Computed values

## hexagonal Laves phase ZrV2
r²SCAN results
smallest vanadium–vanadium separation d_min: 2.60 Å
Zr–V nearest-neighbor distance: 3.06 Å

## CoV3O8 (Iba2)
r2SCAN+U results
V–O nearest-neighbor distance: 1.63 Å
Co–O nearest-neighbor distance: 2.00 Å

## Cu3Au8 (C2/m)
r²SCAN results
Cu–Au nearest-neighbor distance: 2.72 Å

## Ba6Nb2O11 (P1)
r²SCAN results
Nb–O nearest-neighbor distance: 1.89 Å
Ba–O nearest-neighbor distance: 2.56 Å

## Pd4Cu3Ge2 (C2/m)
r²SCAN results
Cu–Ge nearest-neighbor distance: 2.49 Å
Pd–Ge nearest-neighbor distance: 2.55 Å
Pd–Cu nearest-neighbor distance: 2.58 Å

## La2Mn2Si2C (C2/m)
r²SCAN results
Mn–C nearest-neighbor distance: 1.87 Å
Mn–Si nearest-neighbor distance: 2.44 Å
La–C nearest-neighbor distance: 2.76 Å

## TaNb2Rh (Ama2)
r²SCAN results
smallest niobium–niobium separation d_min: 2.56 Å
Ta–Nb nearest-neighbor distance: 2.57 Å
Ta–Rh nearest-neighbor distance: 2.86 Å

## RaAgBr3 (C2/m)
r2SCAN+rVV10 results
Ag–Br nearest-neighbor distance: 2.64 Å
Ra–Br nearest-neighbor distance: 3.30 Å

## La6Sb3Te2Se (C2/m)
r2SCAN+rVV10 results
La–Se nearest-neighbor distance: 3.15 Å
La–Sb nearest-neighbor distance: 3.18 Å
La–Te nearest-neighbor distance: 3.25 Å

## Au4SnP10 (R3m)
r²SCAN results
smallest phosphorus–phosphorus separation d_min: 2.18 Å
Au–P nearest-neighbor distance: 2.39 Å
Sn–P nearest-neighbor distance: 2.75 Å

## C14H18I2N2P2 (P2_1)
r2SCAN+rVV10 results
H–I nearest-neighbor distance: 3.06 Å

## Ac6TcO12 (R-3)
r²SCAN results
Tc–O nearest-neighbor distance: 1.95 Å
Ac–O nearest-neighbor distance: 2.42 Å